Computed values

According to DFT (PBEsol), hexagonal MnRhAs (P-62m, hexagonal) (up-up-down spin configuration) has a mean nearest-neighbour (NN) spacing of 2.460 angstrom. At the DFT (r2SCAN) level, the (110) surface of BaAu2Si (I41/amd) (5.6 Å film) shows a mean nearest-neighbour (NN) spacing of 2.603 angstrom, a slab thickness between the outermost nuclei of 5.188 angstrom and a shortest interatomic distance of 2.375 angstrom. According to DFT (r2SCAN), orthorhombic BaAu<sub>2</sub>PbTe<sub>4</sub> (I222, orthorhombic) (lattice parameters set to BaAu<sub>2</sub>GeTe<sub>4</sub> values) has a mean nearest-neighbour (NN) spacing of 2.771 angstrom and a ⟨d<sub>NN</sub>⟩ (Pb site, 4-fold coordination) of 2.884 angstrom. According to DFT (r2SCAN), tetragonal MgCdZn<sub>2</sub> (I4/mmm, tetragonal) (lattice parameters set to MgAuZn<sub>2</sub> values) has a mean nearest-neighbour (NN) spacing of 2.792 angstrom and a ⟨d<sub>NN</sub>⟩ (Cd site, 12-fold coordination) of 2.809 angstrom. According to DFT (r2SCAN), orthorhombic Ca<sub>2</sub>Bi<sub>2</sub>S<sub>7</sub> (Imma, orthorhombic) (lattice parameters set to Sr<sub>2</sub>Bi<sub>2</sub>S<sub>7</sub> values) has a mean nearest-neighbour (NN) spacing of 2.656 angstrom and a ⟨d<sub>NN</sub>⟩ (Ca site, 8-fold coordination) of 3.052 angstrom. According to DFT (PBEsol), tetragonal NpSn<sub>3</sub> (P4/mmm, tetragonal) (+1.5% biaxial strain parallel to (100), zero out-of-plane strain) has a mean nearest-neighbour (NN) spacing of 3.248 angstrom, a minimum first-shell distance around Np of 3.248 angstrom and a longest Np–neighbour distance in the first coordination sphere of 3.273 angstrom. At the DFT (r2SCAN) level, rhombohedral PbSnCd<sub>2</sub>Se<sub>4</sub> (R3m, rhombohedral) (lattice parameters set to PbSnZn<sub>2</sub>Se<sub>4</sub> values) shows a mean nearest-neighbour (NN) spacing of 2.831 angstrom and a ⟨d<sub>NN</sub>⟩ (Cd site, 6-fold coordination) of 2.785 angstrom. According to DFT (r2SCAN), the cubic LaIrGe(001) surface (P2<sub>1</sub>3, cubic) (9.7-Å-thick slab) has a mean nearest-neighbour (NN) spacing of 2.558 angstrom, a slab thickness between the outermost nuclei of 8.392 angstrom and a shortest interatomic distance of 2.357 angstrom.